DFT results

* BaMnBeAs2 (P4/nmm): r2SCAN+rVV10 D_calc 5.50 g cm⁻³, energy above the convex hull of competing phases 20 meV atom⁻¹, cohesive energy per atom 4.02 eV atom⁻¹